DFT results

r2SCAN+U predicts that CoSiF6 in R-3 (at a temperature of 300 K) has a 50% thermal conductivity accumulation frequency of 65 cm-1 and a 90% thermal conductivity accumulation frequency of 165 cm-1.
r2SCAN+rVV10 predicts that Cs2RhVS4 in Fddd has an E_form of -1.16 eV/atom.
r2SCAN+D3(BJ) gives C12H16CdN2S8 in C2/m a volume of 13.6 A^3/atom.
MS-PBEl gives Fe4HfSi3 in P4/mmm (under biaxial strain of -2% in the (001) plane) a volume of 11.1 A^3/atom.
DFT-r2SCAN predicts that NbFe4Ru in F-43m has an elastic stiffness C11 of 310 GPa, an elastic stiffness C12 of 128 GPa and an elastic stiffness C44 of 98.2 GPa.
r2SCAN + spin-orbit coupling gives CaBiCuS3 in P2_1/m (remark: The undoped crystal's own electrons and holes change the coefficient by 10 μV/K or more up to 10¹⁹ per cm³ at 600 K and up to 10²⁰ at 900 K, and the second set's often at heavier doping and lower temperature too. Those values, of which some even have their sign reversed, hang on the gap, and on giving electrons and holes the same relaxation time. r2SCAN usually makes a gap too narrow. HSE06 gives these bands a gap of 1.22 eV) a thermopower S (undoped, T = 300 K) of -333 μV/K, a thermopower S (undoped, T = 600 K) of -140 μV/K and a thermopower S (undoped, T = 900 K) of -78 μV/K.
HSE06 + spin-orbit coupling gives the MgS/ZnSe heterojunction grown on GaAs(110) a CBO (ZnSe − MgS) of -0.597 eV, a VBO (MgS − ZnSe) of -1.62 eV, a theoretical band gap Eg of MgS of 4.53 eV and a theoretical band gap Eg of ZnSe of 2.32 eV.
DFT-r2SCAN gives HfCu4Be in R3m an intraband plasma frequency of 1.86 eV, a Fermi velocity vF (rms) of 5.11 ×10⁵ m/s, a resistivity–mean free path product (ρλ) of 77.0 ×10⁻¹⁶ Ω m², a minimum plasma energy ħω_p of 1.81 eV, a largest principal plasma frequency of 1.89 eV and a resistivity × MFP along the best axis of 74.6 ×10⁻¹⁶ Ω m².
PET-OMat-S+D3(BJ) (machine-learned potential) gives AlScIn2N4 in C2/m a wavenumber of the lowest-lying optical phonon at the Brillouin zone centre (negative if imaginary) of 127.2 cm-1, a lattice thermal conductivity at 300 K, averaged over x, y and z of 6.803 W/(m K) and a lattice thermal conductivity (κxx + κyy + κzz)/3 at 300 K with one isotope per element of 6.806 W/(m K).
r2SCAN with HSE06 band edges predicts that C substituting for O in Y6WO12 in R-3 (Wyck. 18f, x/a = 0.04, y/b = 0.18, z/c = 0.89) (remark: further charges may be stable) has a zero-phonon line for hole capture in charge state -2 of 2.36 eV, a relaxation energy for hole capture in charge state -2 of 0.93 eV, an average vibrational quantum for hole capture by a center of charge -2 of 57 meV, a HR factor S, lower limit (h⁺ capture, charge state -2) of 16.4, a classical activation barrier to radiationless hole capture at a centre of charge -2 of 0.54 eV and a PL peak position for radiative hole capture by the -2 charge state of 1.42 eV.
GFN1-xTB (tight binding) gives a neutral O interstitial in Ge2Si5C in Amm2 (32-atom cell) an average DOS within approximately ±0.4 eV of the Fermi level of 0.127 states/eV per atom.
r2SCAN+rVV10 with HSE06 band edges gives O on As's site in ZnInAsTe in R3m a (+/0) charge transition level above the VBM of 0.87 eV, a (+/0) charge transition level below the CBM of 0.14 eV, a (0/-) charge transition level above the VBM of 0.96 eV and a (0/-) charge transition level below the CBM of 0.05 eV.
HSE06 + spin-orbit coupling predicts that hole transport in AgHgPS4 in Pc has a 600 K Seebeck coefficient when doped to 1e+18 carriers per cubic centimeter of 614 μV/K, a 600 K Seebeck coefficient when doped to 1e+19 carriers per cubic centimeter of 417 μV/K, a 600 K Seebeck coefficient when doped to 1e+20 carriers per cubic centimeter of 229 μV/K and a 600 K Seebeck coefficient when doped to 1e+21 carriers per cubic centimeter of 82 μV/K.
DFT-r2SCAN predicts that a random substitutional alloy of Zr0.25Th0.75Ge2 in Cmcm has a volume of 22.4 A^3/atom.
DFT-r2SCAN gives SrPd2GaSb in P4/nmm an absolute value of eQV_zz/h at the gallium nucleus of 19.5 MHz, a maximum gallium nuclear quadrupole resonance (NQR) frequency of 9.77 MHz, an electric field gradient (EFG) Vzz at antimony nuclei of 7.42 ×10²¹ V/m², a η of the EFG at Sb of 0.00, an absolute value of eQV_zz/h at the antimony nucleus of 97.4 MHz and a maximum antimony nuclear quadrupole resonance (NQR) frequency of 29.2 MHz.
r2SCAN+rVV10 gives Sr2GeSbAs in P2_1/m an abs. cross section per particle volume (small sphere in water, 400–700 nm) of 8.7 μm²/μm³ and an abs. cross section per particle volume (small sphere in water, 700–1350 nm) of 3.7 μm²/μm³.